First-principles data

Ta2W7 (space group P-3m1) (on the lattice of V2W7) was studied in BEEF-vdW, where its density of states within about 0.2 eV of the Fermi energy equals 0.340 states/eV per atom. The (11-20) face of MnCuGa (space group No. 194) (8.2 Å thin film) was studied in HSE06 hybrid DFT, where its density of states within about 0.2 eV of the Fermi energy equals 0.316 states/eV per atom, its degree of spin polarisation around EF equals -33.30 % and its largest on-site spin moment equals 4.347 μB. YGa3 (space group No. 221) ((001) biaxial strain, ε = -3%) was studied in LAK, where its density of states within about 0.2 eV of the Fermi energy equals 0.394 states/eV per atom. ScPtPdIn (space group No. 216) ((111) biaxial strain, ε = -3.6%) was studied in r2SCAN+SOC, where its density of states within about 0.2 eV of the Fermi energy equals 0.439 states/eV per atom, its avg. Fermi velocity vF equals 6.873 10⁵ m/s, its E_strain equals 39.07 meV per atom and its mean in-plane stress (negative in compression) equals -10.18 GPa. Mg3Rh2Cu (space group No. 123) was studied in rSCAN, where its density of states within about 0.2 eV of the Fermi energy equals 0.321 states/eV per atom. MnPd5P (space group No. 123) (at the lattice parameters of MnNi5P) was studied in WC, where its density of states within about 0.2 eV of the Fermi energy equals 0.232 states/eV per atom, its degree of spin polarisation around EF equals 63.68 % and its largest on-site spin moment equals 3.406 μB. Within vdW-DF-C09, IrAg2CuAl4 (space group P3m1) is found to have a density of states within about 0.2 eV of the Fermi energy of 0.236 states/eV per atom. IrNiGeSi (space group No. 31) was studied in DFT (PBEsol), where its density of states within about 0.2 eV of the Fermi energy equals 0.177 states/eV per atom, its shear modulus (VRH average) equals 94.15 GPa, its aggregate Young's modulus Y (VRH) equals 242.5 GPa, its Voigt-Reuss-Hill Poisson ratio ν_VRH equals 0.288, its polycrystalline longitudinal sound velocity equals 5.457 km/s and its polycrystalline transverse sound velocity equals 2.979 km/s. Within r2SCAN meta-GGA, ZnAg5 (space group No. 123) is found to have a density of states within about 0.2 eV of the Fermi energy of 0.263 states/eV per atom, an orientationally averaged unscreened plasma frequency of 8.580 eV, an intraband plasma frequency ωp (E ∥ ab) of 8.529 eV, an intraband plasma energy for polarisation parallel to the c axis of 8.683 eV, an orientation-averaged ρλ product of 9.156 10⁻¹⁶ Ω m² and a bulk resistivity × MFP, basal plane of 8.954 10⁻¹⁶ Ω m². Hf2TiNbN4 (space group No. 156) was studied in r2SCAN meta-GGA, where its density of states within about 0.2 eV of the Fermi energy equals 0.375 states/eV per atom. 1T-SiTe2 (space group P-3m1) (-2% uniaxial strain along [11-20]) was studied in optB88-vdW, where its density of states within about 0.2 eV of the Fermi energy equals 0.470 states/eV per atom, its avg. Fermi velocity vF equals 4.837 10⁵ m/s, its E_strain equals 1.587 meV per atom and its uniaxial stress (tension positive) equals -1.109 GPa. TiPt2Se5Te (space group No. 8) (at 1.5 GPa) was studied in DFT-LDA, where its density of states within about 0.2 eV of the Fermi energy equals 0.202 states/eV per atom. The (001) face of FeCo2 (space group No. 12) (7.9 Å thin film) was studied in r2SCAN meta-GGA, where its density of states within about 0.2 eV of the Fermi energy equals 0.727 states/eV per atom, its degree of spin polarisation around EF equals -65.18 % and its largest on-site spin moment equals 2.882 μB. W2Co3PtNi2 (space group Pmm2) was studied in r2SCAN+SOC, where its density of states within about 0.2 eV of the Fermi energy equals 0.741 states/eV per atom. AgGaSSe (space group C2/m) was studied in DFT-LDA, where its density of states within about 0.2 eV of the Fermi energy equals 0.613 states/eV per atom. Within AM05, Nb2W5 (space group No. 166) is found to have a density of states within about 0.2 eV of the Fermi energy of 0.411 states/eV per atom.